First-principles data

Formula, Symmetry, Method, Result
trigonal Zn2SeTe, P3m1, MACE-MPA-0 (machine-learned potential), volume of the conventional unit cell (4 atoms) 106.9 Å³
Ca2ZrO4, P4122, r²SCAN, volume of the conventional unit cell 415.8 Å³; number of formula units Z 4
monoclinic CdSn2MgO4, Pm, DFT-LDA, volume of the conventional unit cell (8 atoms) 126.7 Å³
orthorhombic PtPd4La, Cmmm, HSE12s+SOC, volume of the conventional unit cell 221.3 Å³; number of formula units Z 2
rocksalt LiI, -, GGA-PBEsol, volume of the conventional unit cell 205.4 Å³; number of atoms in the cell 8
tetragonal VScSi, P4/nmm, r2SCAN+rVV10, volume of the conventional unit cell (Z = 2) 98.76 Å³
BC8 Si, -, r²SCAN, volume of the conventional unit cell (16 atoms) 293.2 Å³
tetragonal Ta2O5, I4_1/amd, r²SCAN, volume of the conventional unit cell 386.4 Å³; number of formula units Z 4
MnFeCoSi, I-4, GGA-PBE, volume of the conventional unit cell 381.8 Å³; number of atoms in the cell 32; volume per atom 11.93 Å³
trigonal CuNb16Ti, P-31m, r²SCAN, volume of the conventional unit cell (Z = 1) 317.5 Å³
EuCu2O4, I41/a, r²SCAN, volume of the conventional unit cell (Z = 4) 316.7 Å³
cubic perovskite CsCaCl3, Pm-3m, r2SCAN+rVV10, volume of the conventional unit cell 154.5 Å³; number of atoms in the cell 5
ZnSn2As3, Cc, r2SCAN+rVV10, volume of the conventional unit cell 644.2 Å³; number of formula units Z 4
rhombohedral Nb2PbO6, R3m, r²SCAN, "volume of the conventional unit cell (hexagonal axes, Z = 9) 1115 Å³; volume per atom 13.77 Å³"
Ni2CuAl, P4/mmm, r²SCAN, volume of the conventional unit cell 44.80 Å³; number of formula units Z 1
monoclinic Fe2Cu2Ge4O13, P2_1/m, r2SCAN+U, volume of the conventional unit cell 502.3 Å³; number of atoms in the cell 42
Rb4SrNp3O12, Im-3m, r2SCAN+U, volume of the conventional unit cell 661.6 Å³; number of formula units Z 2
tetragonal Cu2Sc2Sr3O5Se2, I4/mmm, SevenNet-l3i5 (machine-learned potential), volume of the conventional unit cell 458.8 Å³; number of atoms in the cell 28
Ba3Ho2P4S16, Pbcn, B3LYP, volume of the conventional unit cell (100 atoms) 2704 Å³; volume per atom 27.04 Å³
trigonal Co3Fe2Si, P-3m1, HSEsol, volume of the conventional unit cell 65.98 Å³; number of atoms in the cell 6; volume per atom 11.00 Å³
hexagonal Sn2WZrS4, P-6m2, rev-vdW-DF2, volume of the conventional unit cell 176.7 Å³; number of atoms in the cell 8
monoclinic VHf3B4, Pm, GGA-PBE, volume of the conventional unit cell 96.82 Å³; number of atoms in the cell 8
tetragonal CdBaNaAs, P4/nmm, PET-OMat-S (machine-learned potential), volume of the conventional unit cell (8 atoms) 249.4 Å³
tetragonal Cr3Si4, I4/mmm, GGA-PBEsol, volume of the conventional unit cell (14 atoms) 161.8 Å³